Computed values

r2SCAN+rVV10 with HSE06 band edges run on hexagonal YSi₂ (10-11)/orthorhombic SrCO₃ (101) interface (remark: this method failed a lab check: a barrier's change between two metals on one substrate) finished: Schottky barrier height for electrons = 2.41 eV, Schottky barrier height for holes = 3.99 eV
r2SCAN with HSE06 band edges run on TiAl₂ contact to SiGe (001) (remark: this method failed its lab check) finished: Schottky barrier height for electrons = 0.34 eV, Schottky barrier height for holes = 0.70 eV
r2SCAN+rVV10 with HSE06 band edges run on Fm-3m Ni(100) on I4mm BaSrTi2O6(110) [perovskite (100)] (remark: this method failed a lab check: a barrier's change between two metals on one substrate) finished: Schottky barrier height for electrons = 0.270 eV, Schottky barrier height for holes = 3.04 eV
r2SCAN+rVV10 with HSE06 band edges run on Pd (001) deposited on Li₃PO₄ (010) (lithiophosphate structure) finished: Schottky barrier height for electrons = 4.70 eV
r2SCAN+rVV10 with HSE06 band edges run on CoAl (110) deposited on ZrO₂ (001) (baddeleyite structure) finished: Schottky barrier height for electrons = 1.26 eV
r2SCAN with HSE06 band edges run on MgRh on AlP(001) (remark: this method failed its lab check) finished: Schottky barrier height for electrons = 0.70 eV, Schottky barrier height for holes = 1.56 eV
r2SCAN+rVV10 with HSE06 band edges run on Pt (111) deposited on ZnWO₄ (010) (wolframite structure) finished: Schottky barrier height for electrons = 1.32 eV
r2SCAN with HSE06 band edges run on Ru2B3 on InGaP2(001) (remark: this method failed its lab check) finished: Schottky barrier height for electrons = 0.86 eV, Schottky barrier height for holes = 0.88 eV
r2SCAN with HSE06 band edges run on W₂B contact to β-Ga₂O₃ (001) (remark: this method failed its lab check) finished: Schottky barrier height for electrons = 0.21 eV, Schottky barrier height for holes = 3.98 eV
r2SCAN+rVV10 with HSE06 band edges run on hexagonal Ti₃SiC₂ (0001)/tetragonal CdAs₂ (100) interface (remark: this method failed a lab check: a barrier's change between two metals on one substrate) finished: Schottky barrier height for electrons = 0.09 eV, Schottky barrier height for holes = 0.82 eV
r2SCAN with hybrid band edges run on amorphous Sc₀.₇Ga₀.₃O₁.₅ in contact with GaN (remark: a learned potential made the glass; this method failed a lab check: barrier for electrons) finished: conduction-edge offset (Sc₀.₇Ga₀.₃O₁.₅ minus GaN) = 1.476 eV
r2SCAN+rVV10 with HSE06 band edges run on rhombohedral Ti₂O₃ (01-12)/hexagonal AlN (11-20) interface (remark: this method failed a lab check: a barrier's change between two metals on one substrate) finished: Schottky barrier height for electrons = 2.13 eV, Schottky barrier height for holes = 3.52 eV